At the r2SCAN+rVV10 level, Cs<sub>2</sub>CuBr<sub>4</sub> in Pnma, #62 shows a phonon entropy S<sub>ph</sub>(50 K) of 102.2 J/(mol K), a phonon entropy S<sub>ph</sub>(100 K) of 193.9 J/(mol K), a phonon entropy S<sub>ph</sub>(200 K) of 304.5 J/(mol K), a phonon entropy S<sub>ph</sub>(298 K) of 372.4 J/(mol K), a phonon entropy S<sub>ph</sub>(600 K) of 492.8 J/(mol K) and a phonon entropy S<sub>ph</sub>(1000 K) of 581.7 J/(mol K).